{"compound": "BaClBr", "space_group": "R-3m", "method": "hybrid DFT (HSE06)", "volume of the unit cell (hexagonal axes) [Å³]": 644.7, "number of formula units Z": 6}
{"compound": "Cu5Ga", "space_group": "Cmmm", "method": "DFT (r2SCAN)", "volume of the unit cell [Å³]": 143.1, "number of formula units Z": 2}
{"compound": "Mn2HF3", "space_group": "C2/m", "method": "r2SCAN+U", "volume of the unit cell (24 atoms) [Å³]": 305.0}
{"compound": "BaSrNiF6", "space_group": "P3m1", "method": "DFT-PBEsol", "volume of the unit cell (9 atoms) [Å³]": 119.3, "volume per atom [Å³]": 13.25}
{"compound": "F", "space_group": "Fmmm", "method": "r2SCAN+D3(BJ)", "volume of the unit cell [Å³]": 107.5, "number of atoms in the cell": 8, "volume per atom [Å³]": 13.43}
{"compound": "CoNi2", "space_group": "Pnma", "method": "DFT (r2SCAN)", "volume of the unit cell [Å³]": 127.0, "number of formula units Z": 4, "volume per atom [Å³]": 10.58}
{"compound": "SnNb2Se4", "space_group": "R-3m", "method": "r2SCAN+rVV10", "volume of the unit cell (hexagonal axes, 21 atoms) [Å³]": 481.1}
{"compound": "In4Se3S", "space_group": "P-6m2", "method": "PBE+D3(BJ)", "volume of the unit cell (16 atoms) [Å³]": 451.5, "volume per atom [Å³]": 28.22}
{"compound": "K2SF6", "space_group": "Fm-3m", "method": "WC", "volume of the unit cell (Z = 4) [Å³]": 562.9}
{"compound": "Ge3Sn3N8", "space_group": "P-6", "method": "DFT-PBE", "volume of the unit cell [Å³]": 205.7, "number of formula units Z": 1}
{"compound": "MgZnO2", "space_group": "I-42d", "method": "DFT-PBEsol", "volume of the unit cell [Å³]": 189.6, "number of atoms in the cell": 16}
{"compound": "3C-SiC", "method": "rSCAN", "volume of the unit cell (8 atoms) [Å³]": 82.66}
{"compound": "LaLiO2", "space_group": "P63/mmc", "method": "DFT-PBEsol", "volume of the unit cell (Z = 2) [Å³]": 140.0}
{"compound": "YAuTe2", "space_group": "R-3m", "method": "DFT (r2SCAN)", "volume of the unit cell (hexagonal axes) [Å³]": 345.3, "number of formula units Z": 3}
{"compound": "Heusler MnCo2Ge", "method": "hybrid DFT (HSE06)", "volume of the unit cell (16 atoms) [Å³]": 188.3, "volume per atom [Å³]": 11.77}
{"compound": "PdCuAuIn", "space_group": "Pmmm", "method": "vdW-DF-cx", "volume of the unit cell [Å³]": 64.26, "number of formula units Z": 1}